Simulation summary

crystal; space group; system; theory; calculated VBM–CBM gap [eV]; observed
SrAgSi3; I4mm; +2.4% biaxial strain in the (110) plane, other dimensions held; GGA-PBEsol; 0.0; -
beta-RuP4; P-1; single point on the r2SCAN geometry; LAK; 1.6; band gap = 0.64 eV (h, triclinic, powder, 400 to 550 K, thermal gap, twice the resistivity activation energy, resistivity vs temperature)
tetragonal Ni8Fe4Y; I4/mmm; -; r²SCAN; 0.0; -
orthorhombic SnP2N4; Cmm2; -; HSE06; 3.8; -